DFT (LDA) predicts that intermetallic V2Fe (space group #139) (lattice parameters set to V2Ru values) has a net spin moment of 0.08 μ_B/atom.
DFT-r2SCAN gives intermetallic Sr2NiCuAl4 (space group #38) a 400–700 nm absorption cross section per volume of a sphere in water in the small-particle limit of 20 μm²/μm³ and a 700–1350 nm absorption cross section per volume of a sphere in water in the small-particle limit of 8.4 μm²/μm³.